With WC, we obtain for hexagonal gallium iron oxide (FeGaO$_3$) in P6$_3$/mmc, #194 (remark: doubtful: the gap is so narrow that the bands may be crossed or inverted) a theoretical electronic band gap of 0.1 eV. As measured, FeGaO3 (Pna21) has a band gap of 2.3 eV (approximate value).
With HSE06 + SOC, we obtain for electrons in cubic Sr$_6$SnO$_8$ in Fm-3m, #225 a maximum PF/τ at room temperature of 2.6 ×10¹⁰ W/(m K² s), a maximum PF/τ at 600 K of 7.3 ×10¹⁰ W/(m K² s) and a maximum PF/τ at 900 K of 13 ×10¹⁰ W/(m K² s).
Calculations on rhombohedral Rb$_4$La$_3$BiSe$_8$ in R-3m, #166 with r2SCAN+rVV10 yield a bulk modulus −V(∂P/∂V) of 36.7 GPa.
Calculations on tetragonal ZrNiAg in P4/nmm, #129 with r2SCAN yield a principal component of the electric field gradient at the zirconium site of 3.66 ×10²¹ V/m², an EFG asymmetry parameter η at the Zr site of 0.00, a magnitude of C$_Q$(Zr) of 15.6 MHz, a highest ν$_{NQR}$(Zr) of 4.67 MHz, a principal component of the electric field gradient at the nickel site of -1.08 ×10²¹ V/m² and an EFG asymmetry parameter η at the Ni site of 0.00.
With MEAM (force field), we obtain for D022 VNi3 in I4/mmm a min. optical phonon freq. at Γ (imag. as negative) of 128.8 cm⁻¹.
With r2SCAN, we obtain for monoclinic calcium tantalum oxynitride (CaTaO$_2$N) in P2$_1$/c, #14 a nearest-neighbour bond length d(Ta–N) of 2.02 Å, a nearest-neighbour bond length d(Ta–O) of 2.02 Å and a nearest-neighbour bond length d(Ca–O) of 2.37 Å.
Calculations on trigonal Nb$_2$Mo$_2$S$_7$Se in P3m1, #156 with rVV10 yield a DOS near E$_F$ (about ±0.4 eV) of 0.380 states/eV per atom.
With PBEsol, we obtain for Nb4VS8 in P63/mmc a ρ(300 K) of 78 micro-ohm cm.
Calculations on nitrogen substituting for antimony in half-Heusler YPdSb with r2SCAN with HSE06 band edges yield a transition level ε(0/-1) measured from the VBM of 0.11 eV and a transition level ε(0/-1) measured down from the CBM of 0.33 eV.
With r2SCAN, we obtain for B2 GdZn a relative change in magnetic moment per unit volumetric strain, (dM/M)/(dV/V) of 0.03 and a bulk modulus −V(∂P/∂V) of 61.1 GPa.
Calculations on monoclinic Ba$_2$MgAg$_6$In in C2/m, #12 with r2SCAN yield a perceptual lightness L* of 87, a CIELAB red-green coordinate a* of -2, a CIE 1976 b* coordinate of 6 and a CIE 1976 a,b chroma of 6.
With HISS, we obtain for orthorhombic MnCo$_2$Al$_3$ in Cmmm, #65 (remark: not the ground state) a net magnetic moment μ of 0.0 μB/atom.
Calculations on CsCr5Se8 in C2/m with HSE06 yield an ε$_∞$ of 9.82, a refractive index of 3.13, a birefringence δ of 0.418, a normal-incidence reflectance below the band gap of 0.267 and an electronic dipole polarizability of 55.9 Å³ per formula unit.
With r2SCAN+U, we obtain for the (0001) surface of ZnMn3O7 in R-3 (ending in Zn over 7 O) a Zn surface-atom displacement along the outward normal, referenced to the slab center of -0.46 Å.
Calculations on the iridium self-interstitial in rhombohedral iridium(III) fluoride (IrF$_3$) in R-3c, #167 with r2SCAN with HSE06 band edges yield a transition level ε(-1/-2) measured from the VBM of 3.12 eV and a transition level ε(-1/-2) measured down from the CBM of 0.11 eV.
With r2SCAN with HSE06 band edges, we obtain for the Fe$_3$Sn–ZnO(0001) interface (remark: this method failed its lab check) a Schottky barrier Φ$_p$ of 2.54 eV.
Calculations on Ru4Pt3 in I4/mmm with r2SCAN (remark: metallic, and in good metals electrons carry most of the heat) yield a ratio of bulk modulus to shear modulus of 1.90, a speed of sound (longitudinal) of 5.59 km s⁻¹, a shear wave velocity of 3.11 km s⁻¹, an average sound speed v$_{avg}$ of 3.46 km s⁻¹, a θ$_{Debye}$ of 425 K and an amorphous limit of the lattice thermal conductivity of 1.1 W/(m·K).
With r2SCAN+U+rVV10, we obtain for triclinic RbZn$_2$MnCl$_8$ in P-1, #2 an enthalpy of formation of -1.4 eV per atom.
Calculations on a sheet of trigonal TaSeTe in P3m1, #156 (4-layer slab) with rVV10 yield a cleaving energy of 0.5 J m-2.
Calculations on fcc Al(100) deposited on hexagonal HfB$_2$(11-20), fit 4 with r2SCAN+rVV10 yield a work per unit area to separate the interface into two free surfaces of 3.32 J m-2, a minimum atom–atom distance between film and substrate of 2.23 Å and a contact potential difference Φ(Al) − Φ(HfB$_2$) of -0.211 eV.
Calculations on tetragonal Ca$_2$ScPt$_7$Ge$_3$ in I-4m2, #119 with r2SCAN yield an ε″ (interband, 0.5 eV) of 53, an ε″ (interband, 0.75 eV) of 43, an ε″ (interband, 1 eV) of 35, an ε″ (interband, 1.25 eV) of 33, an ε″ (interband, 1.5 eV) of 32 and an ε″ (interband, 2 eV) of 24.
Calculations on monoclinic MgF$_2$·2H$_2$O in C2/m, #12 with r2SCAN+rVV10 yield a principal component of the electric field gradient at the fluorine site of -2.08 ×10²¹ V/m² and an EFG asymmetry parameter η at the F site of 0.83.
With r2SCAN + SOC, we obtain for holes in InSbTe3 in R3m (remark: The undoped crystal's own electrons and holes change the coefficient by 10 μV/K or more up to 10¹⁹ per cm³ at 300 K, up to 10²⁰ at 600 K and up to 10²⁰ at 900 K, and the second set's often at heavier doping and lower temperature too. Those values, of which some even have their sign reversed, hang on the overlap, and on giving electrons and holes the same relaxation time. r2SCAN can close a real gap. HSE06 gives these bands a gap of 0.12 eV) a S at carrier concentration 1e+18 cm⁻³ and T = 600 K of -82 μV/K, a S at carrier concentration 1e+19 cm⁻³ and T = 600 K of -60 μV/K, a S at carrier concentration 1e+20 cm⁻³ and T = 600 K of 94 μV/K and a S at carrier concentration 1e+21 cm⁻³ and T = 600 K of 72 μV/K.
With r2SCAN, we obtain for orthorhombic Rh$_2$IrIn$_3$ in Cmmm, #65 a nearest-neighbour bond length d(Rh–In) of 2.76 Å and a nearest-neighbour bond length d(Ir–In) of 2.79 Å.